First-principles data

[DFT-r2SCAN] monoclinic Cr2Pd3Pt5 (space group Pm, no. 6) (remark: not the ground state): Poisson's ratio νH in the Hill approximation = 0.361, polycrystalline P-wave velocity = 4.335 km/s, polycrystalline shear wave velocity = 2.020 km/s, elastic Debye temperature θD = 275.0 K
[DFT-r2SCAN] GdCoGe3 (space group Cmmm): Poisson's ratio νH in the Hill approximation = 0.250, polycrystalline P-wave velocity = 4.898 km/s, polycrystalline shear wave velocity = 2.828 km/s, elastic Debye temperature θD = 356.0 K